Computed values

| formula | space group | functional | result |
|---|---|---|---|
| monoclinic SnAgAl₃ | Cm | PET-OMat-S (machine-learned potential) | cell volume 192.4 Å³; number of atoms in the cell 10 |
| cubic TiHfPb₂O₆ | Fm3̄m | DFT-LDA | cell volume (40 atoms) 504.7 Å³ |
| cubic CoGe | - | DFT (PBE) | cell volume (Z = 4) 99.81 Å³ |
| cubic Mn₂Y₂O₇ | Fd3̄m | SevenNet-l3i5 (machine-learned potential) | cell volume 1017 Å³; number of formula units Z 8 |